Computed values

According to r²SCAN, ordered Si0.625Ge0.375 (P-43m) has a cell volume V (8 atoms) of 168.1 Å³.